DFT results

AlKH₂ (Cmcm) by PBEsol on HSE06 bands+SOC → electron mobility averaged over all directions at room temperature 70.90 cm2/V·s, Tr(μ_h)/3 at room temperature 12.88 cm2/V·s
chalcopyrite silver aluminium selenide by PBEsol on HSE06 bands+SOC → electron mobility averaged over all directions at room temperature 568.9 cm2/V·s, 300 K electron mobility parallel to the basal plane 554.4 cm2/V·s, c-axis electron mobility at room temperature 597.8 cm2/V·s, Tr(μ_h)/3 at room temperature 34.88 cm2/V·s, basal-plane hole mobility at room temperature 29.57 cm2/V·s, μ_h along c at room temperature 45.49 cm2/V·s
AlGaInAs₃ (P3m1) by PBEsol on HSE06 bands+SOC → electron mobility averaged over all directions at room temperature 5192 cm2/V·s, 300 K electron mobility parallel to the basal plane 5571 cm2/V·s, c-axis electron mobility at room temperature 4433 cm2/V·s, μ_n (∥ stress, 300 K) 4433 cm2/V·s, average electron mobility perpendicular to the stress at room temperature 5571 cm2/V·s, Tr(μ_h)/3 at room temperature 361.4 cm2/V·s
ordered Sc₀.₇₅In₀.₂₅N (Pm3̄m) by PBEsol on HSE06 bands+SOC → electron mobility averaged over all directions at room temperature 346.1 cm2/V·s, Tr(μ_h)/3 at room temperature 213.0 cm2/V·s
HP3-silicon disulfide, -4.5% uniaxial strain parallel to [001] by PBEsol on HSE06 bands+SOC → electron mobility averaged over all directions at room temperature 115.8 cm2/V·s, μ_n (∥ stress, 300 K) 150.6 cm2/V·s, average electron mobility perpendicular to the stress at room temperature 98.43 cm2/V·s, Tr(μ_h)/3 at room temperature 24.60 cm2/V·s, hole mobility along the stress direction at room temperature 27.39 cm2/V·s, average hole mobility perpendicular to the stress at room temperature 23.20 cm2/V·s